r2SCAN+U predicts that V6O7F5 (space group P1, no. 1) has a hole mass 6° off the bc-plane normal of 1.3 m₀, a hole effective mass at 3° from the normal to the ab plane of 3.6 m₀ and an effective mass of holes at 5° to the b-axis of 4.3 m₀.

r2SCAN gives KY(CN2)2 (space group Pbcn, no. 60) a hole effective mass along b of 2.5 m₀, a hole effective mass along the a axis of 5.0 m₀ and a c-axis hole effective mass of 9.9 m₀.

r2SCAN+rVV10 predicts that C19H14O3 (space group P-1, no. 2) has a hole eff. mass (19° from a) of 2.4 m₀, an effective mass of holes at 7° to the b-axis of 4.7 m₀ and a hole effective mass perpendicular to the ab plane of 39 m₀.

r2SCAN predicts that Ba7H12At2 (space group P-6, no. 174) has a valence-band hole effective mass within the ab plane of 3.5 m₀ and a c-axis hole effective mass of 0.77 m₀.